| crystal | symmetry | theory | remark | result |
|---|---|---|---|---|
| KRhF$_{6}$ | R$\bar{3}$ | r2SCAN | doubtful | unit-cell volume (hexagonal axes) 338.7 Å³; number of formula units Z 3 |
| TiTc$_{2}$Ga | P4/mmm | r2SCAN | - | cell volume V 58.28 Å³; number of atoms in the cell 4 |
| Hf$_{4}$C$_{3}$ | C2/m | r2SCAN | - | volume of the unit cell (Z = 2) 199.6 Å³; volume per atom 14.26 Å³ |
| Mg$_{2}$Ga | P4/nmm | vdW-DF3-opt2 | - | unit cell volume 123.8 Å³; number of formula units Z 2; volume per atom 20.63 Å³ |
| Sc4Ru3Pd | P4/mmm | PET-MAD-S 1.6 (machine-learned potential) | - | conventional cell volume (Z = 1) 132.5 Å³ |
| tantalum trialuminide (TaAl$_{3}$) | P4/mmm | PBEsol | - | unit cell volume 65.73 Å³; number of atoms in the cell 4; volume per atom 16.43 Å³ |
| Ba$_{2}$PbTiO$_{6}$ | P4mm | optB88-vdW+U | - | conventional cell volume (10 atoms) 149.1 Å³; volume per atom 14.91 Å³ |
| Sc$_{5}$InAlN$_{7}$ | Cm | PBEsol | - | volume of the unit cell 308.5 Å³; number of atoms in the cell 28 |
| Zr$_{6}$BSnSi | P$\bar{6}$2c | PBEsol | - | conventional cell volume (18 atoms) 346.2 Å³ |
| NdGaTe$_{2}$ | R$\bar{3}$m | r2SCAN+rVV10 | - | cell volume (hexagonal axes, 12 atoms) 387.1 Å³ |
| Ti$_{5}$ZnGa$_{2}$ | I4/mmm | PBEsol | - | volume of the conventional unit cell 245.9 Å³; number of atoms in the cell 16; volume per atom 15.37 Å³ |
| TaCuGe2 | P4/nmm | r2SCAN | - | conventional cell volume 120.5 Å³; number of formula units Z 2 |
| lonsdaleite (C) | P63/mmc | WC | - | unit-cell volume (4 atoms) 23.04 Å³ |
| AsCl5F3Sb | P-1, no. 2 | r2SCAN+D4 | - | unit cell volume 488.8 Å³; number of atoms in the cell 20 |
| Sc$_{2}$MnGa | P4/mmm | PBEsol | - | volume of the unit cell (Z = 1) 67.74 Å³ |
| Ba$_{2}$AgAs | Fm$\bar{3}$m | PBEsol+D3 | - | volume of the conventional unit cell 480.9 Å³; number of formula units Z 4; volume per atom 30.06 Å³ |
| B2 ruthenium monoaluminide | Pm$\bar{3}$m | rev-vdW-DF2 | - | cell volume V (2 atoms) 27.08 Å³ |
| Sc$_{5}$Zr | Amm2 | r2SCAN | - | cell volume V (Z = 2) 294.4 Å³; volume per atom 24.53 Å³ |
| CuInSi2O6 | R32 | PBEsol | - | volume of the unit cell (hexagonal axes) 263.8 Å³; number of atoms in the cell 30 |
| TaNb$_{5}$N$_{6}$ | P$\bar{6}$m2 | SevenNet-0 (machine-learned potential) | - | unit cell volume 130.9 Å³; number of formula units Z 1 |
| copper trifluoride (CuF$_{3}$) | P6$_{3}$22 | MS1 | - | volume of the conventional unit cell 87.77 Å³; number of atoms in the cell 8 |
| Na$_{3}$Mn$_{2}$BiO$_{6}$ | C2/m | HSE06 | - | cell volume 295.7 Å³; number of formula units Z 2 |
| Tl3AcSb2Te6 | C2/m | r2SCAN+rVV10 | - | unit-cell volume 852.7 Å³; number of formula units Z 2 |
| NiCu3Au4 | P4/mmm | r2SCAN | - | unit cell volume (8 atoms) 115.0 Å³ |